Simulation summary

formula & symmetry & case & functional & remark & result \\
\hline
dipotassium triselenide & #36 & - & r2SCAN and r2SCAN+rVV10 & signs depend on the cell's orientation & Pockels coefficient (r33) 33.7 pm/V; Pockels coefficient (r51) 28.9 pm/V; Pockels coefficient (r13) 23.3 pm/V; Pockels coefficient (r23) 2.93 pm/V; Pockels coefficient (r42) 2.70 pm/V \\
Cr4USe8 & #166 & - & r²SCAN & - & site moments (U) 2.15 μB \\
Rb2TiBr2Cl4 & #139 & - & r2SCAN+rVV10 & - & field gradient Vzz (Rb) 0.69 ×10²¹ V/m²; field gradient's asymmetry (Rb) 0.00; quadrupole coupling size (Rb) 2.22 MHz; highest NQR line (Rb) 1.11 MHz; field gradient Vzz (Ti) 2.04 ×10²¹ V/m²; field gradient's asymmetry (Ti) 0.00 \\
CaH2PbO2Br2 & #8 & - & GGA-PBEsol & - & mean electron effective mass 0.51 m_e \\
MgO(100) (Fm-3m) on a CdS(100) (F-43m) substrate & - & - & r2SCAN+rVV10 & - & work of separation 0.650 J/m²; shortest distance across 2.33 Å; interface dipole -0.666 eV \\
CaScPuO6 & #163 & - & r2SCAN+U & - & other spins edge below the valence band top 0.10 eV; other spins edge above the conduction band bottom 0.20 eV \\
chalcopyrite copper gallium ditelluride(110) surface & - & - & r2SCAN+rVV10 & - & surface energy 0.50 J/m2 \\
lanthanum dioxide carbonate & #63 & - & r²SCAN & - & electron mass (along a) 1.1 m_e; electron mass (along b) 1.2 m_e; electron mass (along c) 3.9 m_e \\
V2Cr6Mn & #12 & - & r²SCAN & - & resistivity times mean free path along worst axis 24.7 ×10⁻¹⁶ Ω m² \\
RbNaZrF6 & #149 & - & GGA-PBEsol & without LO-TO splitting & highest zone-center phonon frequency 563 cm-1 \\
Ca2AgZn & P4/mmm & - & r²SCAN & - & field gradient Vzz (Zn) -0.35 ×10²¹ V/m²; field gradient's asymmetry (Zn) 0.00; quadrupole coupling size (Zn) 1.02 MHz; highest NQR line (Zn) 0.306 MHz \\
Ca2MgAl2Si3O12 & #1 & - & r²SCAN & - & shear modulus 82.3 GPa; Young's modulus 205 GPa; Poisson ratio 0.24; density 3.37 g/cm³; hydrostatic bulk modulus 131 GPa; universal anisotropy index 0.22 \\
β-gallium sesquiselenide & - & at a temperature of 300 K & r²SCAN & - & frequency below which heat is carried (50%) 37 cm-1; frequency below which heat is carried (90%) 82 cm-1 \\
indium monoarsenide & - & In-site Be & r2SCAN+rVV10 with HSE06 band edges & - & transition level above valence band (0/-1) 0.02 eV; transition level below conduction band (0/-1) 0.40 eV \\
aluminium diboride(10-11) surface & #191 & 6.1 Å thick film & GGA-PBEsol & - & density of states within about 0.2 eV of the Fermi level 0.289 states/eV per atom \\
CuN4S4Cl2 & Pnma & - & HSE & - & calculated band gap 2.74 eV \\
LaPd5In2 & Immm & - & r²SCAN & - & states at the Fermi level per eV per atom of its element (La 5d) 0.35; states at the Fermi level per eV per atom of its element (La 4f) 0.044; states at the Fermi level per eV per atom of its element (Pd 4d) 0.18; states at the Fermi level per eV per atom of its element (In 5s) 0.081; states at the Fermi level per eV per atom of its element (In 5p) 0.51 \\
GeHgS2 & #164 & - & GGA-PBEsol & - & lowest optical phonon at the zone centre (negative if imaginary) 12.83 cm⁻¹ \\
HfTiSnS6 & #148 & ordered, space group R-3, 0% unlike pairs & HSE06+D3 & - & volume 22.1 Å³/atom \\
α-silver(II) sulphate & #15 & - & r²SCAN & - & bulk modulus 35 GPa \\
Ca2Ga2O5(010) surface & #46 & a half-occupied layer of O termination above O & r²SCAN & - & calculated gap at face 2.70 eV \\
Sc3GaC & Pm-3m & holes & HSE06 with spin–orbit coupling & - & highest power factor over relaxation time (300 K) 6.8 ×10¹⁰ W/(m K² s); highest power factor over relaxation time (600 K) 22 ×10¹⁰ W/(m K² s); highest power factor over relaxation time (900 K) 36 ×10¹⁰ W/(m K² s) \\
MgMn2Pt9 & #123 & - & r²SCAN & - & mean Bader charge (Mg) 1.66 e; mean Bader charge (Mn) 1.13 e; mean Bader charge (Pt) -0.44 e \\
amorphous Ta69Ti19Sr12 oxide & - & - & r2SCAN+rVV10 & a learned potential made the glass & density 6.703 g/cm³; Young's modulus 88.069 GPa; mean coordination of the cations 5.869; mean bond length 2.046 Å; formation energy -3.128 eV/atom \\